{"formula": "LaCo", "sg": "Cmcm", "xc": "DFT (PBEsol)", "unit cell volume [Å³]": 168.3, "number of atoms in the cell": 8}
{"formula": "ScPdCu4", "sg": "F-43m", "xc": "r2SCAN meta-GGA", "unit cell volume [Å³]": 321.6, "number of atoms in the cell": 24, "volume per atom [Å³]": 13.40}
{"formula": "CaRhO3", "sg": "Cmcm", "xc": "DFT (PBEsol)", "unit cell volume (Z = 4) [Å³]": 218.2}
{"formula": "ZrMoN", "sg": "P4/nmm", "xc": "DFT-LDA", "volume of the unit cell [Å³]": 77.64, "number of formula units Z": 2, "volume per atom [Å³]": 12.94}
{"formula": "Mo4AlS8", "sg": "I-4m2", "xc": "SevenNet-l3i5 (machine-learned potential)", "cell volume V [Å³]": 473.0, "number of atoms in the cell": 26}
{"formula": "CGa2O", "sg": "R3m, No. 160", "xc": "DFT (PBEsol)", "unit cell volume (hexagonal axes) [Å³]": 148.0, "number of formula units Z": 3}
{"formula": "H6Ra2Ru", "sg": "Fm-3m, No. 225", "xc": "r2SCAN+rVV10", "unit-cell volume (36 atoms) [Å³]": 551.9}
{"formula": "C14H8S2", "sg": "P21/c", "xc": "SevenNet-l3i5+D3(BJ) (machine-learned potential)", "volume of the conventional unit cell [Å³]": 540.0, "number of formula units Z": 2}
{"formula": "As16Cd12Mg5Sr7", "sg": "Cm, No. 8", "xc": "r2SCAN meta-GGA", "unit cell volume (80 atoms) [Å³]": 2022}
{"formula": "Pd2CoNi", "sg": "P-6m2", "xc": "SevenNet-0 (machine-learned potential)", "unit-cell volume (4 atoms) [Å³]": 54.18}
{"formula": "AlB4P4Sb", "sg": "Imm2", "xc": "r2SCAN meta-GGA", "cell volume [Å³]": 289.5, "number of atoms in the cell": 20}
{"formula": "Rh5Ga2As", "sg": "Pbam", "xc": "DFT (PBEsol)", "cell volume V [Å³]": 219.6, "number of atoms in the cell": 16}